Simulation summary

Crystal, Symmetry, System, Functional, Remark, Result
amorphous In43Zn39Sn18 oxide, -, -, r²SCAN+rVV10, a learned potential made the glass, ion-clamped dielectric constant 4.40; static dielectric constant (electronic + ionic) 15.0
β-TaNO, -, -, r²SCAN+SOC, -, direction-averaged hole mass mh (harmonic mean) 1.260 mₑ
AlGa₄P₄Sb, "R3m, #160", -, r²SCAN0, -, calculated bandgap energy 1.42 eV
ErScNb₂Ru₄, "P4/mmm, #123", -, r2SCAN, -, density 10.12 g cm⁻³; ΔE vs. competing phases 27 meV/atom; DOS at the Fermi level 0.14 per eV per atom
LaV2O6(IO3), Pbcm, "Ni on V's site, site 4c at 0.47 0.25 0, in equilibrium with the phases into which the crystal would decompose", r²SCAN with HSE06 band edges, -, "E_f(q = -3, EF = E_VBM) 9.19 eV"
Rh₂NbSn, "I4/mmm, #139", -, r2SCAN, -, Fermi-level density of states 0.56 per eV per atom
Hf2N, Pnnm, "(100) surface, ending in Hf over N", r2SCAN, -, E_surf 2.87 J m⁻²
TmMnO₃, "Pnma, #62", -, r²SCAN+U, 4f levels left out, calculated minimum direct band gap 0.56 eV
Li₃NbS₂Se₂, "Cmm2, #35", (100)-plane biaxial strain: +1.6%, SOGGA, doubtful, direction-averaged hole mass mh (harmonic mean) 1.756 mₑ
KTbP₄O₁₂, "P2₁, #4", -, r2SCAN, -, electron polaron coupling constant α 2.92; electron-polaron binding energy Eb 173 meV; electron polaron effective mass 0.98 mₑ; valence-band Fröhlich constant 8.77; effective LO phonon energy ħω_LO 57 meV
Y5Ir4Zn, P4/mmm, -, r2SCAN, -, real part of the dielectric constant at a wavelength of 633 nm -8.8; imaginary part of the dielectric function at 633 nm 10
La₃Ni₈Zn, "R3m, #160", -, r2SCAN, -, shortest Ni–Ni bond length 2.46 angstrom; nearest-neighbour Ni–Zn distance 2.74 angstrom; nearest-neighbour La–Ni distance 2.81 angstrom
Y₂ScCuAg₂O₆, "C2, #5", -, B1WC, doubtful: it includes the strain energy of another functional's geometry, alloy formation enthalpy from the C2/m parent compounds Y₂ScCu₃O₆ and Y₂ScAg₃O₆ 12.82 meV/atom
Rb₂Pt₃S₄, "Fmmm, #69", "platinum-on-rubidium antisite, growth conditions giving the lowest defect formation energy", r²SCAN+rVV10 with HSE06 band edges, -, "E_f(q = -1, EF = E_VBM) 3.48 eV"
Sr₀.₅Pb₀.₅Sn₀.₅Ti₀.₅O₃/BiScO₃ heterojunction on PbTiO₃(001), -, -, a dielectric-dependent hybrid+SOC, this method failed a lab check: barrier for electrons, conduction band lineup (BiScO₃ measured from Sr₀.₅Pb₀.₅Sn₀.₅Ti₀.₅O₃) 0.016 eV
Cu₆OF₁₁, "P1, #1", -, r2SCAN, -, bulk modulus B0 93 GPa